We ran MACE-MPA-0 (machine-learned potential) on GaB2N2P (space group I-4m2) and found that its unit cell volume (Z = 2) is 115.0 Å³.
When intermetallic LaMg2 (space group No. 194) is calculated with r2SCAN, the unit cell volume is 340.7 Å³ and the number of atoms in the cell is 12.
When intermetallic Pd2AgSn4 (space group No. 166) is calculated with MACE-MPA-0 (machine-learned potential), the conventional cell volume (hexagonal axes) is 482.2 Å³ and the number of formula units Z is 3.
When Ru2CuAl6 (space group C2/m) is calculated with PET-OMAD-S (machine-learned potential), the cell volume (Z = 2) is 248.5 Å³.
We ran r2SCAN on intermetallic La4Ni3Cu (space group No. 25) and found that its conventional cell volume (Z = 1) is 186.6 Å³.
We ran EAM (force field) on intermetallic Fe4Pt2Ni (space group No. 107) (remark: doubtful: it relaxed to a cell whose proportions differ from the given one's by over 8%) and found that its unit cell volume is 168.1 Å³ and its number of formula units Z is 2.
We ran r2SCAN on the zinc gallium fluoride Zn2GaF7 (space group No. 2) and found that its cell volume V is 227.0 Å³ and its number of formula units Z is 2.
When the lithium nickel nitride Li2Ni2N (space group No. 123) is calculated with r2SCAN, the unit cell volume (5 atoms) is 53.15 Å³.
When La2Cu2Cd (space group Immm) is calculated with PET-OMat-S (machine-learned potential), the cell volume V is 238.6 Å³ and the number of formula units Z is 2.
When the indium aluminum phosphide In3Al4P7 (space group No. 160) is calculated with PBEsol+D3(BJ), the unit cell volume (hexagonal axes) is 931.4 Å³, the number of formula units Z is 3 and the volume per atom is 22.18 Å³.
We ran PBE on intermetallic CoPd (space group No. 187) and found that its unit-cell volume (2 atoms) is 26.71 Å³ and its volume per atom is 13.36 Å³.
We ran r2SCAN on the tin sulfide SnS2 (space group No. 227) and found that its unit cell volume (48 atoms) is 1138 Å³.
When zinc-blende AlP (space group No. 216) is calculated with PBEsol+D3(BJ), the conventional cell volume is 160.5 Å³ and the number of formula units Z is 4.
We ran PET-OMAD-S+D3(BJ) (machine-learned potential) on Al2TeSe (space group No. 160) and found that its volume of the unit cell (hexagonal axes) is 311.1 Å³ and its number of atoms in the cell is 12.
We ran r²SCAN+rVV10 on CuFe(NO)(CN)5 (space group I4mm) and found that its volume of the conventional unit cell is 541.5 Å³ and its number of formula units Z is 2.
We ran PBE on RhCoAl2 (space group P4/mmm) and found that its cell volume is 50.38 Å³ and its number of atoms in the cell is 4.